{"compound": "Ag₂CaSr₅", "space_group": "Immm", "method": "DFT-r2SCAN", "density of states at the Fermi energy [per eV per atom]": 0.76}
{"compound": "NbV2Al", "space_group": "P4/mmm", "method": "r2SCAN with spin–orbit coupling", "V orbital moment for magnetization along the c axis [μ_B]": -0.026, "m_L(V) with spins along the a direction [μ_B]": -0.027}